Computed values

With r²SCAN, we obtain for In6PtBa2 (P-3m1) a Fermi-level DOS projected onto Ba 5d orbitals (per eV per Ba atom) of 0.60, a Fermi-level DOS projected onto Pt 5d orbitals (per eV per Pt atom) of 0.34, a Fermi-level DOS projected onto In 5s orbitals (per eV per In atom) of 0.091 and a Fermi-level DOS projected onto In 5p orbitals (per eV per In atom) of 0.48.
Calculations on V6RuSi (Pm-3) with r²SCAN yield a Fermi-level DOS projected onto V 3d orbitals (per eV per V atom) of 0.83, a Fermi-level DOS projected onto Ru 4d orbitals (per eV per Ru atom) of 0.27 and a Fermi-level DOS projected onto Si 3p orbitals (per eV per Si atom) of 0.097.
Calculations on Ga2Zn2Mg (I4/mmm) with r²SCAN yield a Fermi-level DOS projected onto Zn 3d orbitals (per eV per Zn atom) of 0.008, a Fermi-level DOS projected onto Ga 4s orbitals (per eV per Ga atom) of 0.049 and a Fermi-level DOS projected onto Ga 4p orbitals (per eV per Ga atom) of 0.26.
With r²SCAN, we obtain for Sc6Ni16Al7 (Fm-3m) a Fermi-level DOS projected onto Sc 3d orbitals (per eV per Sc atom) of 0.80, a Fermi-level DOS projected onto Ni 3d orbitals (per eV per Ni atom) of 0.65 and a Fermi-level DOS projected onto Al 3p orbitals (per eV per Al atom) of 0.51.
With r²SCAN, we obtain for InRh6Mn5 (Immm) a Fermi-level DOS projected onto Mn 3d orbitals (per eV per Mn atom) of 0.34, a Fermi-level DOS projected onto Rh 4d orbitals (per eV per Rh atom) of 0.69, a Fermi-level DOS projected onto In 5s orbitals (per eV per In atom) of 0.043 and a Fermi-level DOS projected onto In 5p orbitals (per eV per In atom) of 0.24.
With r²SCAN, we obtain for Ag6Mg6La (Immm) a Fermi-level DOS projected onto La 5d orbitals (per eV per La atom) of 2.27, a Fermi-level DOS projected onto La 4f orbitals (per eV per La atom) of 0.10 and a Fermi-level DOS projected onto Ag 4d orbitals (per eV per Ag atom) of 0.050.
Calculations on In9Pt4Mg11 (Cmmm) with r²SCAN yield a Fermi-level DOS projected onto Pt 5d orbitals (per eV per Pt atom) of 0.17, a Fermi-level DOS projected onto In 5s orbitals (per eV per In atom) of 0.099 and a Fermi-level DOS projected onto In 5p orbitals (per eV per In atom) of 0.44.
Calculations on Nb6Ta3Ti (P2_1/m) with r²SCAN yield a Fermi-level DOS projected onto Ti 3d orbitals (per eV per Ti atom) of 1.57, a Fermi-level DOS projected onto Ta 5d orbitals (per eV per Ta atom) of 1.08 and a Fermi-level DOS projected onto Nb 4d orbitals (per eV per Nb atom) of 1.13.
With r²SCAN, we obtain for Pt2Ag7Au2 (C2/m) a Fermi-level DOS projected onto Pt 5d orbitals (per eV per Pt atom) of 0.42, a Fermi-level DOS projected onto Ag 4d orbitals (per eV per Ag atom) of 0.049 and a Fermi-level DOS projected onto Au 5d orbitals (per eV per Au atom) of 0.087.
Calculations on InPt2Pr2 (P4/mbm) with r²SCAN yield a Fermi-level DOS projected onto Pr 5d orbitals (per eV per Pr atom) of 0.72, a Fermi-level DOS projected onto Pt 5d orbitals (per eV per Pt atom) of 0.20, a Fermi-level DOS projected onto In 5s orbitals (per eV per In atom) of 0.053 and a Fermi-level DOS projected onto In 5p orbitals (per eV per In atom) of 0.71.
Calculations on CaLaNi4In2 (Pmm2) with r²SCAN yield a Fermi-level DOS projected onto Ca 3d orbitals (per eV per Ca atom) of 0.24, a Fermi-level DOS projected onto La 5d orbitals (per eV per La atom) of 0.61, a Fermi-level DOS projected onto La 4f orbitals (per eV per La atom) of 0.076, a Fermi-level DOS projected onto Ni 3d orbitals (per eV per Ni atom) of 0.80, a Fermi-level DOS projected onto In 5s orbitals (per eV per In atom) of 0.052 and a Fermi-level DOS projected onto In 5p orbitals (per eV per In atom) of 0.44.
With r²SCAN, we obtain for CrMn2GeN (P-4m2) a Fermi-level DOS projected onto Cr 3d orbitals (per eV per Cr atom) of 0.38, a Fermi-level DOS projected onto Mn 3d orbitals (per eV per Mn atom) of 0.34, a Fermi-level DOS projected onto Ge 4s orbitals (per eV per Ge atom) of 0.035, a Fermi-level DOS projected onto Ge 4p orbitals (per eV per Ge atom) of 0.29 and a Fermi-level DOS projected onto N 2p orbitals (per eV per N atom) of 0.069.